DFT results

- NiPt₃Ta (C2/c): r2SCAN meta-GGA volume of the conventional unit cell 294.4 Å³, number of formula units Z 4
- HfOTe (P4/nmm): DFT (PBEsol) volume of the conventional unit cell (6 atoms) 114.8 Å³
- Sn₃GeSi₂N₈ (Pm): PET-MAD-S 1.6 (machine-learned potential) volume of the conventional unit cell 191.7 Å³, number of atoms in the cell 14
- GaCuI₄ (I4̄): r2SCAN-L volume of the conventional unit cell (Z = 2) 446.3 Å³, volume per atom 37.19 Å³
- In5Ga3As5Sb3 (R3m): DFT (PBEsol) volume of the conventional unit cell (hexagonal axes, 48 atoms) 1367 Å³
- ScOBr (scandium oxybromide) (Pmmn): rVV10 volume of the conventional unit cell (Z = 2) 123.0 Å³
- Hf3Ti2Se9Te (P3m1): rev-vdW-DF2 volume of the conventional unit cell 361.3 Å³, number of formula units Z 1
- AlGaNSb (Pm): DFT (PBEsol) volume of the conventional unit cell (8 atoms) 144.9 Å³
- NiAs-type magnesium selenide: HSE06 hybrid DFT volume of the conventional unit cell 81.57 Å³, number of atoms in the cell 4
- Co₃Ag₃Se₅S (Cm): MACE-MPA-0+D3(BJ) (machine-learned potential) volume of the conventional unit cell 448.7 Å³, number of formula units Z 2, volume per atom 18.70 Å³
- SrCaZnTeO6 (Cm): DFT (PBEsol) volume of the conventional unit cell 243.6 Å³, number of atoms in the cell 20
- NaLaTi₂O₆ (sodium lanthanum titanate) (P4/mmm): MACE-MPA-0 (machine-learned potential) volume of the conventional unit cell (Z = 1) 119.6 Å³
- CaMg2Sb2 (P-3m1): PET-MAD-S 1.6 (machine-learned potential) volume of the conventional unit cell (Z = 1) 142.1 Å³, volume per atom 28.42 Å³
- SnSe (I4/mmm): MACE-MPA-0 (machine-learned potential) volume of the conventional unit cell (8 atoms) 240.0 Å³, volume per atom 30.00 Å³
- GaScY₂N₄ (Cm): r2SCAN meta-GGA volume of the conventional unit cell 204.9 Å³, number of formula units Z 2
- In₂ZnTi (P4/mmm): r2SCAN meta-GGA volume of the conventional unit cell (Z = 1) 74.16 Å³
- Sn₂IrU (C2/m): DFT (PBE) volume of the conventional unit cell 754.9 Å³, number of atoms in the cell 32, volume per atom 23.59 Å³
- YLF (YLF): r2SCAN+D3 volume of the conventional unit cell 282.5 Å³, number of formula units Z 4
- Ti5Al2C3 (R-3m): r2SCAN meta-GGA volume of the conventional unit cell (hexagonal axes) 394.4 Å³, number of formula units Z 3, volume per atom 13.15 Å³
- Sn₂Hf₃S₈ (R3̄m): DFT (PBE) volume of the conventional unit cell (hexagonal axes) 1030 Å³, number of atoms in the cell 39
- Sc2Ta3Ge4 (P21/c): r2SCAN meta-GGA volume of the conventional unit cell 629.6 Å³, number of formula units Z 4
- Sn₂Ba₃Te₇ (I4/mmm): MACE-MPA-0 (machine-learned potential) volume of the conventional unit cell (Z = 2) 924.3 Å³
- ZrSnSSe3 (P3m1): PBE+D3(BJ) volume of the conventional unit cell (Z = 1) 146.6 Å³
- Zn₄Hg₄SeSTe₆ (P1): Stillinger-Weber (force field) volume of the conventional unit cell (16 atoms) 465.8 Å³
- Sc₆Te₂Se (C2/m): r2SCAN+rVV10 volume of the conventional unit cell 405.7 Å³, number of formula units Z 2
- WTi₃N₄ (Pm3̄m): r2SCAN meta-GGA volume of the conventional unit cell (8 atoms) 76.96 Å³, volume per atom 9.620 Å³
- NbTa₂HfN₄ (P3m1): r2SCAN meta-GGA volume of the conventional unit cell 86.63 Å³, number of atoms in the cell 8
- Fe₉LaSi₄ (I4/mcm): r2SCAN meta-GGA volume of the conventional unit cell 757.1 Å³, number of formula units Z 4
- cubic Laves phase yttrium dialuminide: HSE06 hybrid DFT volume of the conventional unit cell (Z = 8) 485.5 Å³
- BiCs₂F₅ (Cmcm): r2SCAN meta-GGA volume of the conventional unit cell (32 atoms) 701.8 Å³
- SrAu2SiSe4 (I222): PET-OMAD-S (machine-learned potential) (remark: doubtful: it relaxed to a cell whose proportions differ from the given one's by over 8%) volume of the conventional unit cell 402.7 Å³, number of atoms in the cell 16
- RbLiHgCl4 (Ama2): r2SCAN+rVV10 volume of the conventional unit cell 793.5 Å³, number of atoms in the cell 28